Task: estimate the PET-OMat-S (machine-learned potential) result for CuIr₂Zn (C2/m).
Answer: unit-cell volume 111.0 Å³ and number of formula units Z 2

Q: What does DFT (r2SCAN) give for CaGa₃La₂ (P4/mmm)?
A: The unit-cell volume is 156.1 Å³ and the number of atoms in the cell is 6.